compound & symmetry & case & functional & remark & result \\
\hline
Y3Zn2Al3 & Cmcm & interstitial He & DFT-r2SCAN & in a cell of 32 atoms & binding energy of one added He atom -1.12 eV; volume that one added He atom takes up 3.6 Å³ \\
Pa2Ni9P & Immm, no. 71 & interstitial He & DFT-r2SCAN & - & binding energy of one added He atom -2.25 eV; volume that one added He atom takes up 5.2 Å³; change of the cell's net moment with one He atom added 0.00 μB \\